DFT results

Cs2Zn2As2Cl (I4/mmm); r2SCAN; conventional cell volume (Z = 2) 395.9 Å³; volume per atom 28.28 Å³
Zn2OS (I-42d); HISS; conventional cell volume (Z = 4) 242.6 Å³
Ba2BiNbO6 (R-3); HSE06; conventional cell volume (hexagonal axes) 469.3 Å³; number of atoms in the cell 30; volume per atom 15.64 Å³
Ge(SeO3)2 (P21/c); r2SCAN; conventional cell volume (18 atoms) 254.9 Å³
CaInAsO (P63mc); r2SCAN; conventional cell volume (8 atoms) 170.4 Å³; volume per atom 21.29 Å³
SiS (Cmc21); rev-vdW-DF2; conventional cell volume (Z = 4) 176.7 Å³
KTlCdSnSe4 (I222); revTPSS; conventional cell volume 449.6 Å³; number of formula units Z 2
Pt3Cu2 (R-3m); r2SCAN; conventional cell volume (hexagonal axes, Z = 3) 209.6 Å³; volume per atom 13.97 Å³
TaMn2Ga (P4/mmm); HSE06 (remark: doubtful); conventional cell volume (4 atoms) 64.18 Å³
SrNi3Si2 (P6/mmm); PBEsol; conventional cell volume (6 atoms) 86.84 Å³
CSi13 (R3m); PET-OMat-S (machine-learned potential); conventional cell volume (hexagonal axes) 796.8 Å³; number of formula units Z 3
Bi4PO4Cl (C2/m); SevenNet-0 (machine-learned potential); conventional cell volume 372.8 Å³; number of atoms in the cell 20
Hf2Al3C4 (P63/mmc); PBEsol; conventional cell volume (18 atoms) 208.9 Å³
HfNbSi2 (P21/m); r2SCAN; conventional cell volume 129.0 Å³; number of formula units Z 2
ZrV3O8 (Cm); PBEsol; conventional cell volume 288.8 Å³; number of atoms in the cell 24; volume per atom 12.03 Å³
HfNb3S6 (R-3); LDA; conventional cell volume (hexagonal axes, 60 atoms) 1200 Å³
PtNi4Al5 (P4/mmm); PBE; conventional cell volume (10 atoms) 126.4 Å³; volume per atom 12.64 Å³
ThMoO4(TeO3) (P3m1); r²SCAN+D4; conventional cell volume (10 atoms) 181.2 Å³
Mn2Ni2GeSb (I-42d); r2SCAN; conventional cell volume 378.2 Å³; number of atoms in the cell 24
Li2Mn3F8 (P-1); r²SCAN+U; conventional cell volume 151.7 Å³; number of formula units Z 1; volume per atom 11.67 Å³
La2Co4Si3Ge (Amm2); PBEsol (remark: doubtful: it relaxed to a cell whose proportions differ from the given one's by over 8%); conventional cell volume 316.4 Å³; number of formula units Z 2
Zr3Pd2Ni2Bi2Sb2 (Pm); PBEsol; conventional cell volume (11 atoms) 223.0 Å³
CaTaIr (P4/nmm); r2SCAN; conventional cell volume 141.1 Å³; number of formula units Z 2; volume per atom 23.51 Å³
CsHoS2 (R-3m); r²SCAN+rVV10; conventional cell volume (hexagonal axes) 339.1 Å³; number of formula units Z 3; volume per atom 28.26 Å³
WRh3Al2 (P4/mmm); r²SCAN+SOC; conventional cell volume (Z = 1) 81.82 Å³; volume per atom 13.64 Å³
Nb3Mn20C6 (Fm-3m); r2SCAN; conventional cell volume 1302 Å³; number of atoms in the cell 116
TaSbV2O10 (Amm2); PBEsol; conventional cell volume (28 atoms) 428.4 Å³; volume per atom 15.30 Å³
BaLa(BO3)2 (R-3); r2SCAN; conventional cell volume (hexagonal axes, 30 atoms) 469.5 Å³
KNa2AsO4 (I-42m); PBEsol; conventional cell volume (Z = 2) 239.8 Å³; volume per atom 14.99 Å³
GaAl3N4 (P-4m2); HSE06; conventional cell volume 85.12 Å³; number of atoms in the cell 8; volume per atom 10.64 Å³
Cd2Hg2S3Se (P3m1); Stillinger-Weber (force field); conventional cell volume (8 atoms) 205.3 Å³; volume per atom 25.67 Å³
ZrNiSi (Imm2); r2SCAN; conventional cell volume 179.9 Å³; number of formula units Z 4